Calculated properties

HSE06 run on rutile SnO2 in P42/mnm, Ag on Sn's site finished: (+1/0) charge transition level above the VBM = 0.86 eV, (+1/0) charge transition level below the CBM = 1.98 eV, (0/−1) charge transition level above the VBM = 1.40 eV, (0/−1) charge transition level below the CBM = 1.44 eV, (−1/−2) charge transition level above the VBM = 2.80 eV, (−1/−2) charge transition level below the CBM = 0.04 eV